First-principles data

Crystal & Symmetry & Method & Remark & Result & experiment \\
\hline
CoGa2O4 & Fd-3m & Boltzmann equation in r2SCAN+U & without scattering by spins & ratio of the best direction's lattice thermal conductivity to the worst's at 300 K by the Boltzmann equation in r2SCAN+U 1.00; lattice thermal conductivity in its worst direction at 300 K by the Boltzmann equation in r2SCAN+U 24.15 W/(m K); mean lattice thermal conductivity in r2SCAN+U at 300 K 24.15 W/(m K) & thermal conductivity 13.4 W/(m K) (spinel, single crystal, 298 K) \\
alpha-quartz-type FePO₄ & P3₁21 & Boltzmann equation in r2SCAN+U & without scattering by spins & ratio of the best direction's lattice thermal conductivity to the worst's at 300 K by the Boltzmann equation in r2SCAN+U 1.70; lattice thermal conductivity in its worst direction at 300 K by the Boltzmann equation in r2SCAN+U 1.36 W/(m K) & - \\